{"formula": "LaCuPb", "sg": "P63/mmc", "xc": "r2SCAN meta-GGA", "N(E_F) including spin-orbit coupling [per eV per atom]": 0.19}
{"formula": "Am8Sb3O8", "sg": "C2/m", "xc": "r2SCAN meta-GGA", "N(E_F) including spin-orbit coupling [per eV per atom]": 0.85}
{"formula": "Y2Ir3Ge", "sg": "P6_3/mmc", "xc": "r2SCAN meta-GGA", "N(E_F) including spin-orbit coupling [per eV per atom]": 0.61}
{"formula": "Mn2Pd3Pt3", "sg": "Pmmm", "xc": "r2SCAN meta-GGA", "N(E_F) including spin-orbit coupling [per eV per atom]": 0.86}
{"formula": "Hf3NiAl3Ge2", "sg": "P-62m", "xc": "r2SCAN meta-GGA", "N(E_F) including spin-orbit coupling [per eV per atom]": 0.43}
{"formula": "Ba2Zn3Sn4Ge", "sg": "P-4m2", "xc": "r2SCAN meta-GGA", "N(E_F) including spin-orbit coupling [per eV per atom]": 0.26}
{"formula": "TiTa2B2", "sg": "P4/mbm", "xc": "r2SCAN meta-GGA", "N(E_F) including spin-orbit coupling [per eV per atom]": 0.59, "cohesive energy per atom with spin-orbit coupling (SOC) [eV/atom]": 7.14}
{"formula": "Sr2Au3In4Ga", "sg": "P-4m2", "xc": "r2SCAN meta-GGA", "N(E_F) including spin-orbit coupling [per eV per atom]": 0.42}
{"formula": "Hf2FeCo", "sg": "P4/mmm", "xc": "r2SCAN meta-GGA", "N(E_F) including spin-orbit coupling [per eV per atom]": 0.42, "cohesive energy per atom with spin-orbit coupling (SOC) [eV/atom]": 5.60}
{"formula": "CuSn4", "sg": "P4/mmm", "xc": "r2SCAN meta-GGA", "N(E_F) including spin-orbit coupling [per eV per atom]": 0.45}
{"formula": "Pt5Cu4Ga", "sg": "P4/mmm", "xc": "r2SCAN meta-GGA", "N(E_F) including spin-orbit coupling [per eV per atom]": 0.49}
{"formula": "Ag2Co2US6", "sg": "C2/m", "xc": "r2SCAN meta-GGA", "N(E_F) including spin-orbit coupling [per eV per atom]": 0.17}
{"formula": "Sc5Ga2Te2", "sg": "Cmce", "xc": "r2SCAN meta-GGA", "N(E_F) including spin-orbit coupling [per eV per atom]": 0.43}
{"formula": "AgNpI6", "sg": "C2/m", "xc": "r2SCAN+rVV10", "N(E_F) including spin-orbit coupling [per eV per atom]": 0.35}
{"formula": "HfNiAl4", "sg": "Cmcm", "xc": "r2SCAN meta-GGA", "N(E_F) including spin-orbit coupling [per eV per atom]": 0.29, "cohesive energy per atom with spin-orbit coupling (SOC) [eV/atom]": 4.61}
{"formula": "La2Au3ZnSi4", "sg": "P-4m2", "xc": "r2SCAN meta-GGA", "N(E_F) including spin-orbit coupling [per eV per atom]": 0.24}